We ran MACE-MPA-0 (machine-learned potential) on Sn4PbHgSe6 (C2/m) and found that its cell volume V is 659.7 Å³ and its number of formula units Z is 2.
We ran r²SCAN on Zr6InSi (Pm-3) and found that its unit-cell volume (Z = 1) is 170.6 Å³.
When Tl2Sc2Te3Se (R-3m) is calculated with r²SCAN, the cell volume (hexagonal axes) is 1468 Å³ and the number of formula units Z is 6.
We ran BEEF-vdW on Pt3AuZn4 (P4/mmm) and found that its volume of the conventional unit cell is 122.9 Å³ and its number of atoms in the cell is 8.